1. TiNi$_{5}$Pt$_{5}$ZnAl$_{8}$ (space group I-4): DFT (r2SCAN) shear modulus G 47 GPa, Young's modulus 130 GPa
2. In$_{2}$TeS$_{5}$ (space group P1): r²SCAN with spin–orbit coupling hole-band spin splitting 30 meV, spin splitting Δ$_{CB}$ 89 meV, CB spin-splitting coefficient α 0.72 eV Å
3. Hf$_{2}$TiNi$_{4}$Ge$_{4}$ (space group Immm): DFT (r2SCAN) absorption cross section per unit volume of a small sphere in water from 400 to 700 nm 14 μm²/μm³, absorption cross section per unit volume of a small sphere in water from 700 to 1350 nm 4.7 μm²/μm³
4. KAu3Si2 (space group C2/m): DFT (r2SCAN) shortest Au–Si bond length 2.42 Å, shortest K–Au bond length 3.37 Å
5. MnNiP$_{4}$ (space group P2/m): DFT (r2SCAN) bulk modulus 168 GPa
6. RhAsS (space group P2$_{1}$3): DFT (r2SCAN) softest optical mode frequency at q = 0 (negative if unstable) 146.2 1/cm, direction-averaged optical dielectric constant 16.80, polarization-averaged long-wavelength refractive index 4.099, birefringence n$_{∥}$ − n$_{⊥}$ relative to the optic axis 0.000
7. Ag$_{2}$HgSiTeS$_{3}$ (space group Cm): r²SCAN+rVV10 and r²SCAN (remark: signs depend on the cell's orientation) piezoelectric coefficient e11 -0.12 C/m2, piezoelectric coefficient e12 0.34 C/m2, piezoelectric coefficient e13 0.24 C/m2, piezoelectric coefficient e15 0.35 C/m2, piezoelectric coefficient e24 -0.61 C/m2, piezoelectric coefficient e26 0.08 C/m2
8. ScTaB$_{4}$ (space group P6/mmm): DFT (r2SCAN) principal component of the electric field gradient at the scandium site 2.10 ×10²¹ V/m², scandium electric field gradient (EFG) asymmetry parameter 0.00, magnitude of C$_{Q}$(Sc) 11.2 MHz, highest NQR transition frequency for Sc 2.39 MHz, principal component of the electric field gradient at the tantalum site 5.80 ×10²¹ V/m², tantalum electric field gradient (EFG) asymmetry parameter 0.00
9. Y4Cu3Ag (space group Pmmm): DFT (r2SCAN) (remark: metallic, and in good metals electrons carry most of the heat) ratio of bulk to shear moduli (K/G) 2.12, longitudinal wave speed c$_{L}$ 4.38 km s⁻¹, shear sound velocity 2.36 km s⁻¹, Debye-averaged speed of sound 2.63 km s⁻¹, T$_{Debye}$ 281 K, minimal lattice thermal conductivity (k$_{min}$) 0.65 W/(m K)
10. InIrCl6 (space group C2): r²SCAN+rVV10 electron effective mass m* (in-plane) 4.1 mₑ, m*$_{DOS}$ (electrons) 5.2 mₑ, N$_{c}$ at room temperature 3e+20 cm⁻³, CB1–CB2 separation 0.13 eV, valence-band hole effective mass 2.4 mₑ, hole eff. mass (in-plane) 2.4 mₑ
11. RuSbAs (space group Pmn21): DFT (r2SCAN) ratio of bulk to shear moduli (K/G) 1.42, longitudinal wave speed c$_{L}$ 5.65 km s⁻¹, shear sound velocity 3.41 km s⁻¹, Debye-averaged speed of sound 3.77 km s⁻¹, T$_{Debye}$ 419 K, minimal lattice thermal conductivity (k$_{min}$) 0.97 W/(m K)
12. PrNiGe (space group Pnma): DFT (r2SCAN) ρ$_{calc}$ 7.77 g/cm³, density of states at the Fermi energy 0.901 per eV per atom